First-principles data

Crystal & Symmetry & Functional & Remark & Bulk modulus divided by modulus of rigidity & v$_l$ [km s⁻¹] & Transverse wave speed c$_T$ [km s⁻¹] & Debye velocity [km s⁻¹] & Debye temperature θ$_D$ [K] & Theoretical minimum κ$_L$ [W m-1 K-1] \\
\hline
gamma2-CoZn$_{13}$ & - & r²SCAN & metallic, and in good metals electrons carry most of the heat & 2.22 & 4.60 & 2.44 & 2.73 & 338 & 0.92 \\
Y$_8$NiSe$_3$S$_4$ & R-3m & r²SCAN & metallic, and in good metals electrons carry most of the heat & 1.67 & 5.26 & 3.04 & 3.37 & 356 & 0.79 \\
Ti$_3$VAl$_2$ & Cmmm & r²SCAN & metallic, and in good metals electrons carry most of the heat & 2.55 & 6.57 & 3.33 & 3.74 & 443 & 1.2 \\
nickel hydrazinium sulfate (Ni(N$_2$H$_5$)$_2$(SO$_4$)$_2$) & P-1 & r2SCAN+U+rVV10 & - & 2.53 & 5.60 & 2.85 & 3.19 & 470 & 1.5 \\
Hf$_2$Ni$_9$Sb & P4/mmm & r²SCAN & metallic, and in good metals electrons carry most of the heat & 2.10 & 5.35 & 2.89 & 3.22 & 413 & 1.1 \\
La8IrIn3 & P63mc & r²SCAN & metallic, and in good metals electrons carry most of the heat & 2.26 & 3.00 & 1.58 & 1.77 & 166 & 0.34 \\
Cs₂La₂CeSe₆ & C2/m, no. 12 & r2SCAN+rVV10 & - & 1.87 & 3.23 & 1.81 & 2.01 & 179 & 0.34 \\
C24H38Cu4I6N4O4 & P-1 & r2SCAN+rVV10 & - & 2.17 & 2.82 & 1.51 & 1.68 & 224 & 0.65 \\
TiPd$_3$Al & Cmcm & r²SCAN & metallic, and in good metals electrons carry most of the heat & 4.52 & 5.06 & 2.09 & 2.37 & 287 & 0.85 \\
Ag$_4$AuGa & Amm2 & r²SCAN & metallic, and in good metals electrons carry most of the heat & 4.22 & 3.53 & 1.50 & 1.69 & 196 & 0.55 \\
cubic CsSnI3 & Pm-3m & r2SCAN+rVV10 & - & 1.94 & 2.67 & 1.48 & 1.65 & 136 & 0.24 \\
Ir2AuIn4 & R-3m & r²SCAN & metallic, and in good metals electrons carry most of the heat & 4.38 & 3.37 & 1.41 & 1.60 & 171 & 0.45 \\
C$_2$H$_6$O$_6$S$_2$Zn & Cc & r2SCAN+rVV10 & - & 1.86 & 3.58 & 2.00 & 2.23 & 307 & 0.90 \\
BaSr$_3$Zr$_4$O$_{12}$ & Pm & r²SCAN & - & 1.83 & 6.98 & 3.93 & 4.37 & 538 & 1.4 \\
Ti$_2$CrIr & Fm-3m & r²SCAN & metallic, and in good metals electrons carry most of the heat & 2.18 & 5.57 & 2.97 & 3.32 & 406 & 1.1 \\
La$_2$MgIr$_4$Sn$_3$ & P-4m2 & r²SCAN & metallic, and in good metals electrons carry most of the heat & 4.55 & 3.88 & 1.60 & 1.81 & 194 & 0.51 \\